DFT results

Calculations on AgO₁₂Pb₄V₃ [P6₃] with DFT-HSE06 yield a unit cell volume (40 atoms) of 665.6 Å³.
With rMS-RPBEl, we obtain for NbTi₂Zn [Fm-3m] a unit cell volume of 261.4 Å³ and a number of formula units Z of 4.
With DFT-PBEsol, we obtain for Bi₄K₃Mg₄Rb [I4mm] a unit cell volume (24 atoms) of 805.9 Å³.
Calculations on spinel Co₂O₄Zn with r²SCAN+U yield a unit cell volume (56 atoms) of 525.3 Å³.
Calculations on AgSbS2 [P4mm] with HSEsol yield a unit cell volume (4 atoms) of 85.07 Å³.
Calculations on CdO₂Zn [Cmmm] with PBE+D3(BJ) yield a unit cell volume of 236.4 Å³, a number of formula units Z of 4 and a volume per atom of 14.78 Å³.
With vdW-DF-C09, we obtain for VAu3 [Pm-3m] a unit cell volume (4 atoms) of 67.65 Å³ and a volume per atom of 16.91 Å³.
With DFT-r2SCAN, we obtain for NiO₄Te [P2/c] a unit cell volume (Z = 2) of 129.1 Å³ and a volume per atom of 10.76 Å³.
With r²SCAN+rVV10, we obtain for CaSb2 [P21/m] a unit cell volume (6 atoms) of 172.1 Å³.
With MS-PBEl, we obtain for CoP₂RhY [I-4m2] (remark: not the ground state) a unit cell volume (Z = 2) of 148.0 Å³ and a volume per atom of 14.80 Å³.
With r²SCANh, we obtain for tetragonal spinel Mn₃O₄ a unit cell volume of 311.4 Å³ and a number of formula units Z of 4.
Calculations on AuLuSn [F-43m] with MACE-MPA-0 (machine-learned potential) yield a unit cell volume (12 atoms) of 292.8 Å³.
Calculations on CdCuO₂ [P4/mmm] with rev-vdW-DF2 yield a unit cell volume (Z = 1) of 46.77 Å³.
Calculations on AuGaSe₂ [I-42d] with DFT-HSE06 yield a unit cell volume of 392.5 Å³ and a number of formula units Z of 4.
Calculations on Co₃Nd₂Si₅ [Ibam] with DFT-PBE yield a unit cell volume of 626.4 Å³ and a number of atoms in the cell of 40.
With r²SCAN+rVV10, we obtain for half-Heusler PtSbYb a unit cell volume of 279.2 Å³ and a number of formula units Z of 4.
Calculations on Rb2Te5 [C2/m] with r²SCAN+rVV10 yield a unit cell volume (Z = 2) of 547.0 Å³.
With DFT-r2SCAN, we obtain for BaBr₃Na [Pnma] a unit cell volume (Z = 4) of 615.8 Å³ and a volume per atom of 30.79 Å³.
Calculations on O₄PbSr₃ [Fmm2] with DFT-HSE06 yield a unit cell volume (32 atoms) of 558.1 Å³ and a volume per atom of 17.44 Å³.
With PBE+D3(BJ), we obtain for Nb₂S₃Se₅Sn₂ [P3m1] a unit cell volume of 259.2 Å³, a number of formula units Z of 1 and a volume per atom of 21.60 Å³.
With DFT-r2SCAN, we obtain for Ga₂Se₇Si₂ [C2/m] a unit cell volume (22 atoms) of 565.0 Å³.
With DFT-PBEsol, we obtain for Cd₂MgTe₄Zn [Cm] a unit cell volume of 518.1 Å³, a number of formula units Z of 2 and a volume per atom of 32.38 Å³.
With DFT-r2SCAN, we obtain for CuGe₂La₂Pd [P-6m2] a unit cell volume of 136.1 Å³ and a number of atoms in the cell of 6.
Calculations on BiCu₃Te₄ [I-42m] with DFT-r2SCAN yield a unit cell volume (16 atoms) of 458.3 Å³.
With CHGNet 0.3.0 (machine-learned potential), we obtain for LaO₆SbSc₂ [R32] a unit cell volume (hexagonal axes, Z = 3) of 397.2 Å³ and a volume per atom of 13.24 Å³.
Calculations on Bi₂O₂Se [I4/mmm] with SCAN yield a unit cell volume (10 atoms) of 185.4 Å³.
With SevenNet-l3i5 (machine-learned potential), we obtain for HfO₆Sr₂Ti [P4mm] a unit cell volume (10 atoms) of 133.8 Å³ and a volume per atom of 13.38 Å³.
Calculations on O₄PrV [I4₁/amd] with DFT-r2SCAN yield a unit cell volume (24 atoms) of 356.2 Å³.
With DFT-PBEsol, we obtain for LaMn₂Ni₃ [P6/mmm] a unit cell volume (Z = 1) of 87.97 Å³.
With LAK, we obtain for AlHfLiPt [F-43m] a unit cell volume (Z = 4) of 252.5 Å³ and a volume per atom of 15.78 Å³.
With DFT-r2SCAN, we obtain for ClK₃O [R-3c] a unit cell volume (hexagonal axes) of 804.0 Å³ and a number of atoms in the cell of 30.
Calculations on GeHfIr [P31m] with DFT-r2SCAN yield a unit cell volume (9 atoms) of 148.0 Å³ and a volume per atom of 16.44 Å³.